Calculated properties

Within r2SCAN-L, Mn₃SeO₈ (space group P2, no. 3) (remark: not the ground state) is found to have a total spin moment of 9.0 μB per formula unit.